First-principles data

r2SCAN+D3(BJ) predicts that C$_{8}$H$_{10}$P$_{2}$ (space group P2$_{1}$/c) (under an applied pressure of 2 GPa) has a longest H–neighbour distance in the first coordination sphere of 1.101 Å and a volumetric strain of -14.95 %. HSE06+D3 gives C$_{10}$H$_{6}$O$_{6}$ (space group C2/c) (under an applied pressure of 3 GPa) a longest H–neighbour distance in the first coordination sphere of 1.075 Å and a volumetric strain of -13.32 %.